| crystal | symmetry | theory | result |
|---|---|---|---|
| Hf3Mn3Ru4Ir2 | P4/mmm | GGA-PBEsol | unit cell volume 179.4 Å³; number of atoms in the cell 12; volume per atom 14.95 Å³ |
| Ga2SeS | P63mc | PBE+D3(BJ) | unit cell volume 183.8 Å³; number of formula units Z 2; volume per atom 22.97 Å³ |
| TiV2 | I4/mmm | r²SCAN | unit cell volume 92.40 Å³; number of formula units Z 2 |
| Rb6OSe2 | P-3 | r2SCAN+rVV10 | unit cell volume 290.5 Å³; number of atoms in the cell 9; volume per atom 32.28 Å³ |
| Rb2AcYTe3S | Pm | GGA-PBEsol | unit cell volume (Z = 1) 294.6 Å³ |
| ordered W0.5Mo0.5S2 | Amm2 | r2SCAN+D3(BJ) | unit cell volume (12 atoms) 218.4 Å³; volume per atom 18.20 Å³ |
| Mg2LaTaN4 | I-4m2 | PET-OMat-S (machine-learned potential) | unit cell volume 209.6 Å³; number of atoms in the cell 16 |
| Ba2Cu2SbO6 | C2/m | r2SCAN+U | unit cell volume (Z = 2) 323.6 Å³ |
| Na4MoO5 | P-1 | r²SCAN | unit cell volume 497.6 Å³; number of atoms in the cell 40 |
| RbScHf2O6 | Amm2 | GGA-PBE | unit cell volume (Z = 2) 283.6 Å³; volume per atom 14.18 Å³ |
| Lu6N3S2O | C2/m | r²SCAN | unit cell volume (24 atoms) 363.3 Å³ |
| 4H hexagonal Ag | - | r²SCAN | unit cell volume 69.24 Å³; number of atoms in the cell 4 |